At the HSE06 level, monoclinic Cu2ZnSiTe3S (Cm) shows a theoretical smallest valence-to-conduction band separation at the same k-point of 1.26 eV.
According to HSE06, of the electrons alone, at long wavelengths, monoclinic K2Li4Lu4O9 (C2/m) has a n_max − n_min of 0.090 and a refraction index of 1.800.